When Ga5P4Bi (space group R3m) is calculated with SevenNet-0 (machine-learned potential), the G_Hill is 15.62 GPa, the modulus of elasticity (Hill average) is 42.95 GPa, the c11 is 84.51 GPa, the c12 is 41.91 GPa, the c13 is 42.29 GPa and the c33 is 94.06 GPa.

We ran r²SCAN on CaSe2O5 (space group Pbcn) (300 K) and found that its ρc_v is 1.96 MJ/(m³ K).

When Sr2Pd4Zn3In (space group P-4m2) is calculated with r²SCAN, the Sr-4d N(EF) per eV per Sr atom is 0.42, the Pd-4d N(EF) per eV per Pd atom is 0.14, the Zn-3d N(EF) per eV per Zn atom is 0.006, the In-5s N(EF) per eV per In atom is 0.077 and the In-5p N(EF) per eV per In atom is 0.76.

When Y2Al3Sn4 (space group Cmce) is calculated with r²SCAN, the Al–Sn nearest-neighbor distance is 2.73 Å and the Y–Sn nearest-neighbor distance is 3.25 Å.

We ran HSE06 with r²SCAN's spin-orbit shift on WSe2 on HfNCl and found that its calculated bandgap of HfNCl is 3.37 eV and its calculated bandgap of WSe2 is 1.72 eV.

We ran r²SCAN+D4 on SrSeO4 (space group I41/a) ((001)-plane biaxial strain: -2.25%) and found that its min. optical phonon freq. at Γ (imag. as negative) is 99.42 cm^-1, its mean clamped-ion dielectric constant is 2.998, its directionally averaged long-wavelength refractive index is 1.732 and its optical anisotropy Δn (ne − no) is -0.010.

When SnSiO4 (space group Cc) is calculated with SCAN, the calculated min. direct gap is 3.817 eV.

When ZrWMn (space group Imma) is calculated with r²SCAN, the EFG tensor eigenvalue Vzz for Mn is -2.34 ×10²¹ V/m², the EFG asymmetry parameter η at the Mn site is 0.58, the abs(CQ) for Mn is 18.7 MHz and the highest ν_NQR(Mn) is 5.30 MHz.

We ran r²SCAN on Hf2Nb5Tc (010) (space group Pmm2) and found that its surface energy σ is 2.2 J/m².

When NbNiCo4 (space group F-43m) is calculated with r²SCAN, the min. optical phonon freq. at Γ (imag. as negative) is 98.13 cm^-1.

We ran r²SCAN+rVV10 on the neutral S vacancy (V(S)) in Ba2S3 (space group I41md) (8b position, fractional coordinates (0, 0.32, 0.84), sulfur-rich conditions) and found that its formation energy before geometry optimization is 1.53 eV and its change in total magnetic moment is 0.0 μ_B.

We ran r²SCAN+rVV10 on Ba2CaP2 (space group P21/c) and found that its calculated minimum direct band gap is 1.76 eV.

We ran r²SCAN with HSE06 band edges on C on N's site in Mg2GaSbN4 (space group Pmn21) (site 4b at 0.25 0.18 0.61) and found that its ZPL for capture of a valence-band hole (initial charge state -1) is 1.81 eV, its lattice relaxation energy for hole capture by the -1 charge state is 0.50 eV, its average phonon energy for hole capture in charge state -1 is 56 meV, its lower bound on the Huang–Rhys factor S for hole capture in charge state -1 is 8.8, its classical barrier for nonradiative hole capture in charge state -1 is 0.87 eV and its peak emission energy Eem for hole capture at charge -1 (if radiative) is 1.32 eV.

We ran r²SCAN+rVV10 on amorphous Sb0.46Se0.41Ge0.13 (remark: a learned potential made the glass; this method failed its lab check; its conductivities tend to be low) and found that its AF thermal conductivity at 100 K is 0.140 W m⁻¹ K⁻¹, its AF thermal conductivity at 150 K is 0.147 W m⁻¹ K⁻¹, its AF thermal conductivity at 200 K is 0.150 W m⁻¹ K⁻¹, its AF thermal conductivity at 250 K is 0.151 W m⁻¹ K⁻¹, its AF thermal conductivity at 400 K is 0.152 W m⁻¹ K⁻¹ and its AF thermal conductivity at 500 K is 0.153 W m⁻¹ K⁻¹.

Measurements on K (Im-3m) find a C44 of 1.9 GPa (bcc, 298 K). We ran vdW-DF2 on bcc K (remark: from a calculation that gave no moduli) and found that its c44 is 2.5 GPa and its c66 is 2.5 GPa.

We ran r²SCAN on CuCrTeO6 (space group P42nm) (300 K) and found that its phonon frequency at 50% of cumulative κ_lat (grain size 100 nm) is 116 cm^-1 and its phonon frequency at 90% of cumulative κ_lat (grain size 100 nm) is 237 cm^-1.

When Zn5Al2S8 (space group I-4m2) is calculated with HSE, the calculated bandgap is 3.5 eV.

When Ba2SnS4 (space group P21/c) (at 300 K) is calculated with r²SCAN+rVV10, the a-axis κph within one 100 nm crystallite is 0.51 W m⁻¹ K⁻¹, the lattice contribution to the thermal conductivity along b within one grain of size 100 nm is 0.48 W m⁻¹ K⁻¹ and the phonon thermal conductivity in the c direction inside one 100 nm grain is 0.53 W m⁻¹ K⁻¹.

When KAsSe2 (space group Cc) is calculated with r²SCAN+rVV10, the elastic shear modulus is 9.3 GPa, the modulus of elasticity is 23.0 GPa, the ν is 0.24, the mass per unit volume is 3.73 g/cm3, the bulk modulus is 14.0 GPa and the universal elastic anisotropy index is 0.97.

We ran r²SCAN+rVV10 on C2H7AgN6O (space group P21/c) and found that its elastic tensor component C11 is 99.7 GPa, its elastic tensor component C12 is 14.2 GPa, its elastic tensor component C13 is 37.7 GPa, its elastic tensor component C22 is 43.4 GPa, its elastic tensor component C23 is 11.3 GPa and its elastic tensor component C33 is 32.8 GPa.

Experimentally, Co2TaAl (Fm-3m) has a saturation moment per atom of 0.375 μB (L2_1). When Co2TaAl (space group Fm-3m) is calculated with r²SCAN, the Js is 0.45 T and the spin polarization of the density of states at the Fermi level is 100 %.

We ran r²SCAN on Y6Pd2Zn (space group Immm) and found that its width of the hyperbolic region is 0.00 eV and its mean interband ε″ (800–2500 nm) is 39.

We ran r²SCAN on Cs2NaIrCl6 (space group Fm-3m) and found that its formation energy from the elements is -1.7 eV per atom.

When Ca4Pd3Pt (space group P4/mmm) is calculated with r²SCAN, the density of states at the Fermi level is 0.30 per eV per atom.

When Sc5Ag4In (space group P4/mmm) is calculated with r²SCAN, the formation energy from the elements is -0.3 eV per atom.

When L10 AgPd (m/n superlattice, m = 1, n = 1) is calculated with r²SCAN, the mass per unit volume is 11.12 g/cm3, the average nearest-neighbor distance is 2.816 Å, the a is 2.816 Å, the unit-cell edge length c is 4.034 Å, the average bond length from Ag to its 12 closest atoms is 2.828 Å and the average bond length from Pd to its 12 closest atoms is 2.828 Å.

When an isolated Cu solute atom in hexagonal ZrP is calculated with r²SCAN (remark: it replaces Zr; with a chemical potential of -2.98 eV for the replaced atom), the impurity solution energy relative to its pure element is 0.56 eV.

We ran r²SCAN+rVV10 on GaSbSe (space group Cm) (pressure: 1 GPa) and found that its a is 15.27 Å, its b-axis lattice constant is 3.882 Å, its unit-cell edge length c is 6.248 Å, its mass per unit volume is 5.293 g/cm3, its average nearest-neighbor distance is 2.503 Å and its smallest first-neighbour distance of selenium is 2.436 Å.

When CaLaIrZn (space group Amm2) is calculated with r²SCAN+SOC, the calculated bandgap is 0.0 eV.

When Ag2AlF5 (space group Immm) is calculated with GGA-PBEsol, the calculated bandgap is 1.3 eV.

We ran r²SCAN+U on Na2UTaO6 (space group P4mm) and found that its U 6d electron count per atom (filled states) is 1.7, its VBM-referenced center of mass of the occupied U 6d partial DOS is -4.16 eV, its U 5f electron count per atom (filled states) is 2.6, its VBM-referenced center of mass of the occupied U 5f partial DOS is -1.68 eV, its Ta 5d electron count per atom (filled states) is 2.4 and its VBM-referenced center of mass of the occupied Ta 5d partial DOS is -4.38 eV.

When Y2O3 (Ia-3) is measured, the band gap is 5.6 eV (approximate value). We ran r²SCAN on cubic Y2O3 and found that its calculated minimum direct band gap is 4.70 eV.